First-principles data

Mobile holes (h⁺) in La4As2O4S5 (P1) was studied in HSE06 with spin–orbit coupling, where its thermoelectric power (TEP) at 300 K with doping of 1e+18 per cubic centimetre equals 664 uV/K, its thermoelectric power (TEP) at 300 K with doping of 1e+19 per cubic centimetre equals 466 uV/K, its thermoelectric power (TEP) at 300 K with doping of 1e+20 per cubic centimetre equals 267 uV/K and its thermoelectric power (TEP) at 300 K with doping of 1e+21 per cubic centimetre equals 70 uV/K.

Electron carriers in Ag2AlBO4 (I-4) was studied in HSE06 with spin–orbit coupling, where its thermoelectric power (TEP) at 300 K with doping of 1e+18 per cubic centimetre equals -378 uV/K, its thermoelectric power (TEP) at 300 K with doping of 1e+19 per cubic centimetre equals -190 uV/K and its thermoelectric power (TEP) at 300 K with doping of 1e+20 per cubic centimetre equals -57 uV/K.

Within r²SCAN with spin–orbit coupling, electron carriers in AgCuZnSiTe4 (I-4) (remark: The undoped crystal's own electrons and holes change the coefficient by 10 μV/K or more up to 10¹⁸ per cm³ at 600 K and up to 10¹⁹ at 900 K, and the second set's often at heavier doping and lower temperature too. Those values hang on the gap, and on giving electrons and holes the same relaxation time. r2SCAN usually makes a gap too narrow. HSE06 gives these bands a gap of 0.79 eV) is found to have a thermoelectric power (TEP) at 300 K with doping of 1e+18 per cubic centimetre of -349 uV/K, a thermoelectric power (TEP) at 300 K with doping of 1e+19 per cubic centimetre of -184 uV/K, a thermoelectric power (TEP) at 300 K with doping of 1e+20 per cubic centimetre of -65 uV/K and a thermoelectric power (TEP) at 300 K with doping of 1e+21 per cubic centimetre of -29 uV/K.

Within r²SCAN with spin–orbit coupling, holes in GaH2P3O10·2H2O (P2/c) (remark: The holes are so heavy that they may hop rather than move in bands, which the calculation assumes) is found to have a thermoelectric power (TEP) at 300 K with doping of 1e+18 per cubic centimetre of 706 uV/K, a thermoelectric power (TEP) at 300 K with doping of 1e+19 per cubic centimetre of 507 uV/K, a thermoelectric power (TEP) at 300 K with doping of 1e+20 per cubic centimetre of 308 uV/K and a thermoelectric power (TEP) at 300 K with doping of 1e+21 per cubic centimetre of 109 uV/K.

Electron carriers in Cs3PtH5 (P4/mbm) was studied in HSE06 with spin–orbit coupling, where its thermoelectric power (TEP) at 300 K with doping of 1e+18 per cubic centimetre equals -547 uV/K, its thermoelectric power (TEP) at 300 K with doping of 1e+19 per cubic centimetre equals -350 uV/K, its thermoelectric power (TEP) at 300 K with doping of 1e+20 per cubic centimetre equals -163 uV/K and its thermoelectric power (TEP) at 300 K with doping of 1e+21 per cubic centimetre equals -43 uV/K.

Within HSE06 with spin–orbit coupling, electron carriers in GeSiO4 (P3_121) is found to have a thermoelectric power (TEP) at 300 K with doping of 1e+18 per cubic centimetre of -399 uV/K, a thermoelectric power (TEP) at 300 K with doping of 1e+19 per cubic centimetre of -208 uV/K and a thermoelectric power (TEP) at 300 K with doping of 1e+20 per cubic centimetre of -66 uV/K.

Within HSE06 with spin–orbit coupling, electron carriers in Cd2TeS (I-42d) is found to have a thermoelectric power (TEP) at 300 K with doping of 1e+18 per cubic centimetre of -234 uV/K, a thermoelectric power (TEP) at 300 K with doping of 1e+19 per cubic centimetre of -82 uV/K and a thermoelectric power (TEP) at 300 K with doping of 1e+20 per cubic centimetre of -22 uV/K.

Electrons in Na14Cd2O9 (P-3) was studied in r²SCAN with spin–orbit coupling, where its thermoelectric power (TEP) at 300 K with doping of 1e+18 per cubic centimetre equals -359 uV/K, its thermoelectric power (TEP) at 300 K with doping of 1e+19 per cubic centimetre equals -173 uV/K and its thermoelectric power (TEP) at 300 K with doping of 1e+20 per cubic centimetre equals -51 uV/K.